First-principles data

CaMgGe (space group P4/nmm), (001) surface by r²SCAN (remark: on (001), N next to Ca, H to Ca and Ge) -> dissociative adsorption barrier of gas-phase NH3 (r2SCAN) 0.21 eV, kinetic barrier to dissociation of surface-bound NH3 with the r2SCAN meta-GGA 0.96 eV, NH3 dissociation TS energy (r2SCAN) 0.21 eV